Simulation summary

When La4Sn3 [I-43d] is calculated with ab initio molecular dynamics (r2SCAN+rVV10, at a learned potential's melting point), the heat of fusion by ab initio dynamics is 182.0 kJ/mol, the change of volume on melting is 1.2 %, the volume of the crystal at the calculated melting point, by ab initio dynamics is 35.95 Å³ per atom, the density of the melt at the calculated melting point, by ab initio dynamics is 5.94 g/cm³, the mean diffusion coefficient of the melt's atoms at the calculated melting point, by ab initio dynamics is 2.1 10⁻⁵ cm²/s and the density of states at the Fermi level of the melt at the calculated melting point, by ab initio dynamics is 0.90 per eV and atom. When open-framework silicon (Si24) [Cmcm] is calculated with r²SCAN, the isochoric heat capacity (50 K) is 0.28 k_B per atom, the isochoric heat capacity (100 K) is 0.89 k_B per atom, the isochoric heat capacity (200 K) is 1.89 k_B per atom, the isochoric heat capacity (298 K) is 2.38 k_B per atom, the isochoric heat capacity (600 K) is 2.81 k_B per atom and the isochoric heat capacity (1000 K) is 2.93 k_B per atom. Experiment gives Si (cubic, Fd-3m) a heat capacity of 19.7 J/(mol K) (300 K). We ran PBEsol+DMFT on CoFe7 [Fm-3m] (at the lattice parameters of CoCu7) and found that its electronic heat capacity coefficient γ is 105.84 mJ/(mol K²). When La2InAl2 [P4/mbm] is calculated with r²SCAN, the energy above hull is 79 meV/atom, the cohesive energy is 4.00 eV/atom, the states at Fermi level is 0.93 per eV per atom, the unenhanced Sommerfeld coefficient is 11.00 mJ/(mol K²) and the density is 5.43 g/cm³. When Gd3Cu4Sn4 [Immm] is calculated with r²SCAN, the energy above hull is 0.0 meV/atom, the cohesive energy is 4.24 eV/atom, the states at Fermi level is 0.21 per eV per atom, the unenhanced Sommerfeld coefficient is 5.5 mJ/(mol K²), the density is 8.67 g/cm³ and the formation energy with spin-orbit coupling is -0.540 eV/atom. When TiPtSe3Te [Cm] is calculated with PBEsol+DMFT, the electronic heat capacity coefficient γ is 2.142 mJ/(mol K²). When BaCrTeO6 [C2] is calculated with r²SCAN, the vibrational entropy (50 K) is 18.9 J/(mol K), the vibrational entropy (100 K) is 54.0 J/(mol K), the vibrational entropy (200 K) is 122.4 J/(mol K), the vibrational entropy (298 K) is 180.9 J/(mol K), the vibrational entropy (600 K) is 313.2 J/(mol K) and the vibrational entropy (1000 K) is 422.1 J/(mol K). We ran r²SCAN on WMnP2 [P6_3/mmc] and found that its energy above hull is 0.0 meV/atom, its cohesive energy is 5.01 eV/atom, its states at Fermi level is 0.43 per eV per atom, its unenhanced Sommerfeld coefficient is 4.04 mJ/(mol K²), its density is 8.94 g/cm³ and its formation energy with spin-orbit coupling is -0.498 eV/atom. We ran r²SCAN on Ti6Sn2O [P-3m1] and found that its energy above hull is 0.0 meV/atom, its cohesive energy is 5.11 eV/atom, its states at Fermi level is 0.75 per eV per atom, its unenhanced Sommerfeld coefficient is 15.84 mJ/(mol K²), its density is 6.20 g/cm³ and its formation energy with spin-orbit coupling is -0.943 eV/atom. We ran GGA-PBEsol on hexagonal molybdenum phosphide (MoP) and found that its mean linear thermal expansion coefficient at 300 K is 5.170 10⁻⁶/K, its thermal expansion coefficient across the c axis at 300 K is 5.321 10⁻⁶/K, its thermal expansion coefficient along the c axis at 300 K is 4.867 10⁻⁶/K, its mean Grüneisen parameter at 300 K is 1.454, its heat capacity at constant pressure at 300 K is 42.72 J/(mol K) and its entropy at 298.15 K is 40.98 J/(mol K). We ran r²SCAN on NiInBi [F-43m] and found that its energy above hull is 114 meV/atom, its cohesive energy is 3.15 eV/atom, its states at Fermi level is 0.39 per eV per atom, its unenhanced Sommerfeld coefficient is 2.73 mJ/(mol K²), its density is 9.78 g/cm³ and its formation energy with spin-orbit coupling is -0.002 eV/atom. When MgBe2N2 [P-3m1] is calculated with PET-OMAD-S (machine-learned potential), the entropy at 298.15 K is 42.825 J/(mol K). When YGa4 [Imma] is calculated with r²SCAN, the energy above hull is 41 meV/atom, the cohesive energy is 3.53 eV/atom, the states at Fermi level is 0.34 per eV per atom, the unenhanced Sommerfeld coefficient is 4.00 mJ/(mol K²) and the density is 6.53 g/cm³. We ran r2SCAN+U on Tl2FeIrO6 [R-3] and found that its energy above hull is 120 meV/atom, its states at Fermi level is 0.18 per eV per atom, its unenhanced Sommerfeld coefficient is 4.2 mJ/(mol K²), its density is 10.62 g/cm³ and its formation energy with spin-orbit coupling is -1.021 eV/atom. When AgMnOTe [P4/nmm] is calculated with r²SCAN, the energy above hull is 81 meV/atom, the cohesive energy is 3.75 eV/atom, the states at Fermi level is 0.22 per eV per atom, the unenhanced Sommerfeld coefficient is 2.08 mJ/(mol K²), the density is 6.40 g/cm³ and the formation energy with spin-orbit coupling is -0.940 eV/atom. We ran PBEsol+DMFT on TlTiSe2 [C2/c] and found that its electronic heat capacity coefficient γ is 23.852 mJ/(mol K²).